DFT results

[DFT-r2SCAN] Zn₁₃Li in Fm3̄c, No. 226: unscreened plasma energy of free electrons = 3.85 eV, lowest plasmon = 11.66 eV, plasmonic quality −ε1/ε2 at 633 nm = 0.44, sunlight absorbed by an opaque piece = 29 %, daylight through a 10 nm film = 10 %, mean interband ε2 from 800 to 2500 nm = 59
[r2SCAN+rVV10] C6H14Bi2I8N2O4S2 in P21: energy above hull = 96 meV/atom, cohesive energy = 3.71 eV/atom, density = 3.89 g/cm³, formation energy with spin-orbit coupling = -0.460 eV/atom